According to r2SCAN meta-GGA, BiPtF$_{7}$ [P2$_{1}$/c] has an elastic constant (C11) of 82.5 GPa, an elastic constant (C12) of 28.6 GPa, an elastic constant (C13) of 46.2 GPa, an elastic constant (C22) of 54.5 GPa, an elastic constant (C23) of 41.5 GPa and an elastic constant (C33) of 89.7 GPa.
At the r2SCAN meta-GGA level, Ba4RhAg2 [C2/m] shows an elastic constant (C11) of 38.1 GPa, an elastic constant (C12) of 18.3 GPa, an elastic constant (C13) of 15.8 GPa, an elastic constant (C22) of 36.5 GPa, an elastic constant (C23) of 15.4 GPa and an elastic constant (C33) of 20.2 GPa.
At the r2SCAN+rVV10 level, LaSbAs$_{2}$ [Cm] shows an elastic constant (C11) of 119 GPa, an elastic constant (C12) of 23.5 GPa, an elastic constant (C13) of 27.8 GPa, an elastic constant (C22) of 135 GPa, an elastic constant (C23) of 52.4 GPa and an elastic constant (C33) of 101 GPa.
At the r2SCAN meta-GGA level, LaGaOSe$_{2}$ [Pca2$_{1}$] shows an elastic constant (C44) of 32.8 GPa, an elastic constant (C55) of 31.1 GPa and an elastic constant (C66) of 32.6 GPa.
According to r2SCAN meta-GGA, Zr2TaCo2 [Immm] has an elastic constant (C11) of 236 GPa, an elastic constant (C12) of 151 GPa, an elastic constant (C13) of 130 GPa, an elastic constant (C22) of 250 GPa, an elastic constant (C23) of 110 GPa and an elastic constant (C33) of 223 GPa.
At the r2SCAN+rVV10 level, Sc6Bi5Te [C2/m] shows an elastic constant (C11) of 117 GPa, an elastic constant (C12) of 35.5 GPa, an elastic constant (C13) of 48.1 GPa, an elastic constant (C22) of 116 GPa, an elastic constant (C23) of 48.0 GPa and an elastic constant (C33) of 104 GPa.
At the r2SCAN meta-GGA level, the calcium bismuth hafnium oxide Ca2BiHfO6 [R3] shows an elastic constant (C15) of 4.4 GPa.
According to r2SCAN meta-GGA, LiCa2ReN4 [P21/m] has an elastic constant (C11) of 224 GPa, an elastic constant (C12) of 42.2 GPa, an elastic constant (C13) of 61.2 GPa, an elastic constant (C22) of 171 GPa, an elastic constant (C23) of 43.5 GPa and an elastic constant (C33) of 185 GPa.
According to r2SCAN meta-GGA, Dy$_{5}$Au$_{2}$Sb [I4/mcm] has an elastic constant (C11) of 104 GPa, an elastic constant (C12) of 54.2 GPa, an elastic constant (C13) of 57.6 GPa, an elastic constant (C33) of 92.8 GPa, an elastic constant (C44) of 41.9 GPa and an elastic constant (C66) of 19.9 GPa.
According to r2SCAN+U, Ba$_{2}$V$_{3}$F$_{12}$ [P$\bar{1}$] has an elastic constant (C11) of 84.1 GPa, an elastic constant (C12) of 52.5 GPa, an elastic constant (C13) of 38.8 GPa, an elastic constant (C22) of 105 GPa, an elastic constant (C23) of 46.2 GPa and an elastic constant (C33) of 71.9 GPa.
According to r2SCAN meta-GGA, Sc4Pt2In5 [P2/m] has an elastic constant (C44) of 52.3 GPa, an elastic constant (C55) of 33.4 GPa, an elastic constant (C66) of 54.0 GPa, an elastic constant (C15) of -13.8 GPa, an elastic constant (C25) of -1.6 GPa and an elastic constant (C35) of 6.0 GPa.
At the r2SCAN meta-GGA level, Ba$_{3}$Ir$_{2}$O$_{7}$ [I4/mmm] shows an elastic constant (C11) of 245 GPa, an elastic constant (C12) of 131 GPa, an elastic constant (C13) of 74.8 GPa, an elastic constant (C33) of 224 GPa, an elastic constant (C44) of 50.5 GPa and an elastic constant (C66) of 69.2 GPa.